{"formula": "amorphous silicon-oxygen (33.3 at.% Si and 66.7 at.% O)", "case": "As substituting for O, mean over sites", "xc": "HSE06", "remark": "this method missed its lab check; a learned potential made the glass; HSE06 spreads holes too much in silica", "vertical level above valence band (charge +1 to 0) [eV]": 4.85, "vertical level below conduction band (charge +1 to 0) [eV]": 2.64, "vertical level above valence band (charge 0 to +1) [eV]": 1.25, "vertical level below conduction band (charge 0 to +1) [eV]": 6.24, "vertical level above valence band (charge 0 to -1) [eV]": 6.05, "vertical level below conduction band (charge 0 to -1) [eV]": 1.44}
{"formula": "amorphous germanium-oxygen (33.3 at.% Ge and 66.7 at.% O)", "case": "Si substituting for Ge, mean over sites", "xc": "HSE06", "remark": "this method missed its lab check; a learned potential made the glass; only 2 of 6 sites gave a value", "vertical level above valence band (charge +1 to 0) [eV]": 1.62, "vertical level below conduction band (charge +1 to 0) [eV]": 3.66}
{"formula": "amorphous scandium-oxygen (40 at.% Sc and 60 at.% O)", "case": "Yb substituting for Sc, mean over sites", "xc": "HSE06", "remark": "this method missed its lab check; a learned potential made the glass", "vertical level above valence band (charge -1 to 0) [eV]": 3.57, "vertical level below conduction band (charge -1 to 0) [eV]": 1.92}
{"formula": "amorphous HfO2", "case": "Sr on Hf's site, mean over sites", "xc": "HSE06", "remark": "this method missed its lab check; a learned potential made the glass; only 1 of 6 sites gave a value", "vertical level above valence band (charge -2 to -1) [eV]": 0.19, "vertical level below conduction band (charge -2 to -1) [eV]": 5.44}
{"formula": "a-Si3N4", "case": "Ti substituting for Si, mean over sites", "xc": "HSE06", "remark": "this method missed its lab check in oxides; a learned potential made the glass", "vertical level above valence band (charge 0 to -1) [eV]": 3.64, "vertical level below conduction band (charge 0 to -1) [eV]": 0.57, "vertical level above valence band (charge -1 to 0) [eV]": 2.11, "vertical level below conduction band (charge -1 to 0) [eV]": 2.10}
{"formula": "amorphous strontium-titanium-oxygen (20 at.% Sr, 20 at.% Ti and 60 at.% O)", "case": "H substituting for O, mean over sites", "xc": "HSE06", "remark": "this method missed its lab check; a learned potential made the glass; only 1 of 6 sites gave a value", "vertical level above valence band (charge -1 to 0) [eV]": 3.17, "vertical level below conduction band (charge -1 to 0) [eV]": 1.84}
{"formula": "amorphous In2O3", "case": "Mo on In's site, mean over sites", "xc": "HSE06", "remark": "this method missed its lab check; a learned potential made the glass", "vertical level above valence band (charge +2 to +3) [eV]": 0.83, "vertical level below conduction band (charge +2 to +3) [eV]": 1.29, "vertical level above valence band (charge +1 to +2) [eV]": 1.57, "vertical level below conduction band (charge +1 to +2) [eV]": 0.53}